Calculated properties

r2SCAN meta-GGA gives NiPdGe2 [P21/m] a Ni 3d orbital occupancy per atom of 8.9, an occupied Ni 3d band centre relative to EF of -2.46 eV, a Pd 4d orbital occupancy per atom of 9.2, an occupied Pd 4d band centre relative to EF of -4.05 eV, a Ge 4s orbital occupancy per atom of 1.5 and an occupied Ge 4s band centre relative to EF of -9.04 eV.
r2SCAN+U gives Cu2CeRbF8 [#97] a Rb 4p orbital occupancy per atom of 6.0, an occupied Rb 4p band centre relative to the VBM of -9.86 eV, a Ce 5d orbital occupancy per atom of 1.0, an occupied Ce 5d band centre relative to the VBM of -5.94 eV, a Ce 4f orbital occupancy per atom of 1.1 and an occupied Ce 4f band centre relative to the VBM of -0.61 eV.
r2SCAN+rVV10 predicts that AuPbAg2Br8 [#10] has an Ag 4d orbital occupancy per atom of 9.7, an occupied Ag 4d band centre relative to EF of -3.24 eV, a Pb 6s orbital occupancy per atom of 2.0, an occupied Pb 6s band centre relative to EF of -7.17 eV, a Pb 6p orbital occupancy per atom of 1.4 and an Au 5d orbital occupancy per atom of 9.2.
r2SCAN meta-GGA predicts that CuLaO3 [#127] has a La 5d orbital occupancy per atom of 1.1, an occupied La 5d band centre relative to the VBM of -3.17 eV, a La 4f orbital occupancy per atom of 0.2, an occupied La 4f band centre relative to the VBM of -2.16 eV, a Cu 3d orbital occupancy per atom of 8.9 and an occupied Cu 3d band centre relative to the VBM of -3.72 eV.
r2SCAN meta-GGA gives Au2RhTi [#129] a Ti 3d orbital occupancy per atom of 2.8, an occupied Ti 3d band centre relative to EF of -2.36 eV, a Rh 4d orbital occupancy per atom of 8.3, an occupied Rh 4d band centre relative to EF of -2.79 eV, an Au 5d orbital occupancy per atom of 9.6 and an occupied Au 5d band centre relative to EF of -4.93 eV.
r2SCAN+rVV10 gives GeNTe [#12] a Ge 4s orbital occupancy per atom of 1.9, an occupied Ge 4s band centre relative to the VBM of -7.64 eV, a Ge 4p orbital occupancy per atom of 2.0, an occupied Ge 4p band centre relative to the VBM of -3.49 eV, a N 2p orbital occupancy per atom of 3.0 and an occupied N 2p band centre relative to the VBM of -7.93 eV.
r2SCAN meta-GGA predicts that ScMgCu3Se4 [#215] has a Cu 3d orbital occupancy per atom of 9.8, an occupied Cu 3d band centre relative to the VBM of -1.72 eV, a Sc 3d orbital occupancy per atom of 2.0, a Se 4p orbital occupancy per atom of 5.0 and an occupied Se 4p band centre relative to the VBM of -3.42 eV.
r2SCAN meta-GGA gives U2RaO7 [#141] a U 6d orbital occupancy per atom of 1.7, an occupied U 6d band centre relative to the VBM of -3.23 eV, a U 5f orbital occupancy per atom of 2.6, an occupied U 5f band centre relative to the VBM of -1.67 eV, an O 2p orbital occupancy per atom of 4.5 and an occupied O 2p band centre relative to the VBM of -2.17 eV.